Within PBEsol+DMFT, the (001) surface plane of orthorhombic intermetallic YNiAl3 in No. 62 (5.3 Å thin film) is found to have a Sommerfeld coefficient γ of 7.460 mJ/(mol K²).
Within r2SCAN, cubic MgInF6 (magnesium indium fluoride) in No. 225 is found to have a formation energy relative to the convex hull of 167 meV per atom, an atomization energy per atom of 3.85 eV atom⁻¹, a density of states at the Fermi level of 0.80 per eV per atom, a γ_bare of 15.12 mJ/(mol K²) and a ρ_calc of 3.21 g/cm^3.
tetragonal Ni5SnSi (nickel tin silicide) in No. 123 was studied in r2SCAN, where its formation energy relative to the convex hull equals 54 meV per atom, its atomization energy per atom equals 4.73 eV atom⁻¹, its density of states at the Fermi level equals 0.18 per eV per atom, its γ_bare equals 2.94 mJ/(mol K²), its ρ_calc equals 8.46 g/cm^3 and its formation energy per atom including spin-orbit coupling equals -0.271 eV atom⁻¹.
monoclinic Hf2Sb3Te in No. 8 was studied in r2SCAN+rVV10, where its formation energy relative to the convex hull equals 26 meV per atom, its atomization energy per atom equals 4.65 eV atom⁻¹, its density of states at the Fermi level equals 0.38 per eV per atom, its γ_bare equals 5.46 mJ/(mol K²), its ρ_calc equals 9.58 g/cm^3 and its formation energy per atom including spin-orbit coupling equals -0.601 eV atom⁻¹.
Within r2SCAN, Ni3Ga4 with 13 of 32 Ga atoms replaced by Sn (remark: it fails the test of stability) is found to have a (V_compound − V_elements)/V_elements of -14.8 %, a heat of formation of -0.225 eV/atom and an energy above competing phases of 0.12 eV/atom.
Within r2SCAN, orthorhombic intermetallic VFe2Rh3 in No. 65 is found to have a formation energy relative to the convex hull of 50 meV per atom, an atomization energy per atom of 5.32 eV atom⁻¹, a density of states at the Fermi level of 0.69 per eV per atom, a γ_bare of 9.72 mJ/(mol K²) and a ρ_calc of 9.74 g/cm^3.
Within PBEsol+DMFT, orthorhombic intermetallic PtPdAgIn in No. 47 is found to have a Sommerfeld coefficient γ of 2.116 mJ/(mol K²).
Within r2SCAN, Fe2CoGaC in C2/m is found to have a formation energy relative to the convex hull of 202 meV per atom, an atomization energy per atom of 4.85 eV atom⁻¹, a density of states at the Fermi level of 0.50 per eV per atom, a γ_bare of 5.95 mJ/(mol K²) and a ρ_calc of 7.63 g/cm^3.
Within r2SCAN+rVV10, harmonic, at constant volume, TcGa2Sn in P21/c is found to have a harmonic heat capacity CV at 298 K (r2SCAN) of 94.0 J/(mol K).
Within r2SCAN, tetragonal Cu3SbSe4 in No. 121 is found to have a phonon entropy at 50 K of 48.0 J/(mol K), a phonon entropy at 100 K of 125.6 J/(mol K), a phonon entropy at 200 K of 240.8 J/(mol K), a phonon entropy at 298 K of 316.0 J/(mol K), a phonon entropy at 600 K of 452.0 J/(mol K) and a phonon entropy at 1000 K of 553.6 J/(mol K). As measured, it has a standard entropy of 358 J/(mol K) (298 K, EMF).
tetragonal intermetallic BaCa2Mg2 in No. 127 was studied in r2SCAN, where its formation energy relative to the convex hull equals 48 meV per atom, its atomization energy per atom equals 1.96 eV atom⁻¹, its density of states at the Fermi level equals 0.90 per eV per atom, its γ_bare equals 10.55 mJ/(mol K²) and its ρ_calc equals 2.42 g/cm^3.
tetragonal Ag2CdSiSe4 in No. 121 was studied in r2SCAN+rVV10, where its CV,m at 50 K equals 84.8 J/(mol K), its CV,m at 100 K equals 138.4 J/(mol K), its CV,m at 200 K equals 176.0 J/(mol K), its CV,m at 298 K equals 187.2 J/(mol K), its CV,m at 600 K equals 196.0 J/(mol K) and its CV,m at 1000 K equals 198.4 J/(mol K).
orthorhombic intermetallic WRuCoNi in No. 47 ((001) biaxial strain, ε = +2%) was studied in PBEsol+DMFT, where its Sommerfeld coefficient γ equals 17.316 mJ/(mol K²).
monoclinic HfTaVSi6 (hafnium tantalum vanadium silicide) in No. 3 was studied in PBEsol+DMFT, where its Sommerfeld coefficient γ equals 6.075 mJ/(mol K²).
orthorhombic TiNiSi in No. 62 was studied in PBEsol+DMFT, where its Sommerfeld coefficient γ equals 0.915 mJ/(mol K²).
monoclinic Ca2NiN2 (calcium nickel nitride) in No. 12 was studied in r2SCAN, where its formation energy relative to the convex hull equals 121 meV per atom, its atomization energy per atom equals 4.41 eV atom⁻¹, its density of states at the Fermi level equals 0.07 per eV per atom, its γ_bare equals 0.85 mJ/(mol K²) and its ρ_calc equals 3.68 g/cm^3.